{"formula": "Au (111) with a Ti3InN (100) overlayer, coincidence cell 4", "xc": "r2SCAN+rVV10", "interfacial work of separation [J/m²]": 2.80, "shortest interatomic distance across the interface [Å]": 2.63, "ΔΦ (film relative to the substrate) [eV]": -1.57}
{"formula": "hexagonal BN (0001) with a CaPtF6 (12-32) overlayer", "xc": "r2SCAN+rVV10", "interfacial work of separation [J/m²]": 0.22, "shortest interatomic distance across the interface [Å]": 2.56, "interface dipole barrier [eV]": 0.13}
{"formula": "Zn(0001) on ZrSiO4(101) (zircon structure)", "xc": "r2SCAN+rVV10", "remark": "this method failed a lab check: a work of adhesion's change between two substrates", "interfacial work of separation [J/m²]": 0.94, "adhesion energy Wad (capped at twice the metal's surface energy) [J/m²]": 0.94}
{"formula": "hexagonal C (0001) with a Sc2C (0001) overlayer", "xc": "r2SCAN+rVV10", "interfacial work of separation [J/m²]": 1.65, "shortest interatomic distance across the interface [Å]": 2.34, "ΔΦ (film relative to the substrate) [eV]": -0.132}
{"formula": "MnPS3 (001) with a ZrTe2 (0001) overlayer", "xc": "r2SCAN+rVV10", "remark": "this method failed a lab check: work of separation", "interfacial work of separation [J/m²]": 0.24}
{"formula": "P63/mmc BaNiO3(10-10) on P3121 Te(10-10)", "xc": "r2SCAN+rVV10", "interfacial work of separation [J/m²]": 0.37, "shortest interatomic distance across the interface [Å]": 2.48, "interface dipole barrier [eV]": -0.97}
{"formula": "NiAl (110) with a Pt (110) overlayer", "xc": "r2SCAN+rVV10", "interfacial work of separation [J/m²]": 4.50, "shortest interatomic distance across the interface [Å]": 2.57, "ΔΦ (film relative to the substrate) [eV]": 0.538}
{"formula": "Ni (100) with a ScAs (100) overlayer", "xc": "r2SCAN+rVV10", "interfacial work of separation [J/m²]": 2.79, "shortest interatomic distance across the interface [Å]": 2.37, "ΔΦ (film relative to the substrate) [eV]": -0.71}
{"formula": "Se (10-10) with a triclinic HfZrO4 (101) [baddeleyite (-101)] overlayer", "xc": "r2SCAN+rVV10", "interfacial work of separation [J/m²]": 0.50, "shortest interatomic distance across the interface [Å]": 2.17, "interface dipole barrier [eV]": 0.16}
{"formula": "Co2B (110) with an YB4 (100) overlayer", "xc": "r2SCAN+rVV10", "interfacial work of separation [J/m²]": 3.78, "shortest interatomic distance across the interface [Å]": 1.99, "ΔΦ (film relative to the substrate) [eV]": -1.08}
{"formula": "Im-3m Nb(110) on F-43m ThNiSn(110)", "xc": "r2SCAN+rVV10", "remark": "this method failed a lab check: work of separation", "interfacial work of separation [J/m²]": 3.35}
{"formula": "PdCoO2 (01-12) with a Cu3Au (100) overlayer", "xc": "r2SCAN+rVV10", "interfacial work of separation [J/m²]": 2.43, "shortest interatomic distance across the interface [Å]": 1.91, "ΔΦ (film relative to the substrate) [eV]": -0.45}
{"formula": "AuI (001) with a Mo3Ge (100) overlayer", "xc": "r2SCAN+rVV10", "remark": "this method failed a lab check: work of separation", "interfacial work of separation [J/m²]": 1.99}
{"formula": "Ag (001) on top of MgWO4 (−111)", "xc": "r2SCAN+rVV10", "remark": "this method failed a lab check: a work of adhesion's change between two substrates", "interfacial work of separation [J/m²]": 0.53, "adhesion energy Wad (capped at twice the metal's surface energy) [J/m²]": 0.53, "θc [°]": 126}
{"formula": "Ba2ZrO4 (001) with a NbB (010) overlayer, coincidence cell 2", "xc": "r2SCAN+rVV10", "remark": "this method failed a lab check: work of separation", "interfacial work of separation [J/m²]": 1.16}
{"formula": "Cu (111) with a Be (0001) overlayer, coincidence cell 2", "xc": "r2SCAN+rVV10", "interfacial work of separation [J/m²]": 3.55, "shortest interatomic distance across the interface [Å]": 2.13, "ΔΦ (film relative to the substrate) [eV]": 0.506}
{"formula": "2L-ThNBr", "xc": "r2SCAN+rVV10", "work of adhesion [J/m²]": 0.396, "shear stiffness per unit area [GPa/nm]": 50.8, "interlayer gap measured between outermost atom centers [Å]": 2.14}
{"formula": "WC (10-10) with a V3B4 (001) overlayer", "xc": "r2SCAN+rVV10", "interfacial work of separation [J/m²]": 7.05, "shortest interatomic distance across the interface [Å]": 2.12, "ΔΦ (film relative to the substrate) [eV]": -1.14}
{"formula": "Sn (101) with a Ti2AlN (10-10) overlayer", "xc": "r2SCAN+rVV10", "interfacial work of separation [J/m²]": 1.72, "shortest interatomic distance across the interface [Å]": 2.71, "ΔΦ (film relative to the substrate) [eV]": -0.05}
{"formula": "P63/mmc Mg(0001) on P63/mmc Ti3AlC2(0001)", "xc": "r2SCAN+rVV10", "interfacial work of separation [J/m²]": 2.98, "shortest interatomic distance across the interface [Å]": 3.08, "ΔΦ (film relative to the substrate) [eV]": -0.947}
{"formula": "ferroelectric orthorhombic HfO2 (110) with a Ni3Se2 (01-12) overlayer", "xc": "r2SCAN+rVV10", "remark": "this method failed a lab check: work of separation", "interfacial work of separation [J/m²]": 0.49}
{"formula": "ScAlO3 (100) with a KI (110) overlayer", "xc": "r2SCAN+rVV10", "interfacial work of separation [J/m²]": 0.869, "shortest interatomic distance across the interface [Å]": 2.68, "interface dipole barrier [eV]": -0.879}
{"formula": "BeSiN2 (010) with a Rh (110) overlayer", "xc": "r2SCAN+rVV10", "remark": "this method failed a lab check: work of separation", "interfacial work of separation [J/m²]": 2.47}
{"formula": "SrCuAs (10-12) with a BiTi8O7 (010) overlayer", "xc": "r2SCAN+rVV10", "remark": "this method failed a lab check: work of separation", "interfacial work of separation [J/m²]": 1.19}